rhombohedral ZnSeF₆ (space group R-3, No. 148)
functional: r²SCAN+rVV10
cell volume V (hexagonal axes, Z = 6): 662.9 Å³
volume per atom: 13.81 Å³

tetragonal Cu₂Mn₂PAs (space group P4mm, No. 99)
functional: PBEsol
cell volume V: 75.79 Å³
number of formula units Z: 1

orthorhombic Ta₄CN₃ (space group Pmm2, No. 25)
functional: mBEEF
cell volume V: 85.68 Å³
number of atoms in the cell: 8
volume per atom: 10.71 Å³

hexagonal Nb₄B₂SnTe (space group P-6m2, No. 187)
functional: PBEsol
cell volume V: 129.7 Å³
number of atoms in the cell: 8

hexagonal CoIr₂ (space group P-6m2, No. 187)
functional: r2SCAN
cell volume V (6 atoms): 80.10 Å³

rhombohedral (CF₄)(ClF) (space group R3m, No. 160)
functional: rev-vdW-DF2
cell volume V (hexagonal axes): 361.2 Å³
number of atoms in the cell: 21
volume per atom: 17.20 Å³

orthorhombic Li₂GeO₃ (space group Cmc2₁, No. 36)
functional: PBE
cell volume V: 264.2 Å³
number of formula units Z: 4

orthorhombic Al₃BAs₄ (space group Amm2, No. 38)
functional: SevenNet-0 (machine-learned potential)
cell volume V: 337.3 Å³
number of formula units Z: 2

monoclinic Sr₂SiS₄ (space group P2₁/m, No. 11)
functional: optB88-vdW
cell volume V (Z = 2): 344.4 Å³
volume per atom: 24.60 Å³

orthorhombic NaLiTe (space group Pnma, No. 62)
functional: r2SCAN
cell volume V (12 atoms): 293.3 Å³

hexagonal TiMoC₂ (space group P6₃/mmc, No. 194)
functional: PBEsol
cell volume V (Z = 2): 82.40 Å³

tetragonal Tl₃BiTe₄ (space group I4/mmm, No. 139)
functional: PET-MAD-S 1.6 (machine-learned potential)
cell volume V (Z = 2): 540.6 Å³

Sc3NbCo8 (space group R3m)
functional: r2SCAN
cell volume V (hexagonal axes, Z = 3): 482.8 Å³

orthorhombic Cs₂GeI₂Cl₂ (space group Fmm2, No. 42)
functional: r²SCAN+rVV10
cell volume V: 1103 Å³
number of atoms in the cell: 28

rhombohedral MgHg₆Se₅Te₂ (space group R3m, No. 160)
functional: HSE06
cell volume V (hexagonal axes, 42 atoms): 1293 Å³
volume per atom: 30.78 Å³

hexagonal LaCu₂ (space group P6/mmm, No. 191)
functional: PBE
cell volume V: 63.00 Å³
number of formula units Z: 1

hexagonal GdNiGe (space group P6₃/mmc, No. 194)
functional: PBEsol
cell volume V: 108.4 Å³
number of atoms in the cell: 6

hexagonal ZrCdZn (space group P6₃/mmc, No. 194)
functional: r2SCAN
cell volume V: 114.7 Å³
number of atoms in the cell: 6

CuZr4Se8 (space group F-43m)
functional: r2SCAN
cell volume V: 1286 Å³
number of atoms in the cell: 52

La2Cu2Al3Ga3 (space group C2)
functional: MACE-MPA-0 (machine-learned potential)
cell volume V: 390.6 Å³
number of formula units Z: 2
volume per atom: 19.53 Å³

orthorhombic ScMoBC (space group Cmcm, No. 63)
functional: PBEsol
cell volume V (16 atoms): 179.5 Å³

trigonal HfTe₂ (space group P-3m1, No. 164)
functional: rev-vdW-DF2
cell volume V: 92.68 Å³
number of atoms in the cell: 3

tetragonal Y₅Rh₄Ge₁₀ (space group P4/mbm, No. 127)
functional: r2SCAN
cell volume V (Z = 2): 723.9 Å³

B2 YIr (space group Pm-3m, No. 221)
functional: r2SCAN
cell volume V (Z = 1): 39.92 Å³
volume per atom: 19.96 Å³

tetragonal NaInTe₂ (space group I4/mcm, No. 140)
functional: HSE06+D3
cell volume V (Z = 4): 456.2 Å³

TlMoS2 (space group P63/mmc)
functional: r²SCAN+rVV10
cell volume V (8 atoms): 160.8 Å³

ReO3 (space group P42/mnm)
functional: PBE
cell volume V (Z = 4): 190.6 Å³

hexagonal Lu₂S (space group P6₃mc, No. 186)
functional: rMS-RPBEl
cell volume V: 141.7 Å³
number of formula units Z: 2

L12 YTl₃
functional: PBE
cell volume V (Z = 1): 109.2 Å³
volume per atom: 27.29 Å³

hexagonal Sn₂SbCl (space group P-6m2, No. 187)
functional: r2SCAN
cell volume V (Z = 1): 122.3 Å³

cubic MgAgSb (space group F-43m, No. 216)
functional: r2SCAN
cell volume V: 286.7 Å³
number of atoms in the cell: 12

TiV9O25 (space group P21/m)
functional: r²SCAN+U
cell volume V: 872.2 Å³
number of formula units Z: 2